First-principles data

Calculations on NaTi2VO6 (space group C2/m, No. 12) with r²SCAN+U yield a unit-cell volume of 461.2 Å³, a number of formula units Z of 4 and a volume per atom of 11.53 Å³.

With PBEsol, we obtain for LaAuInGa2 (space group Imm2, No. 44) a unit cell volume of 215.7 Å³ and a number of atoms in the cell of 10.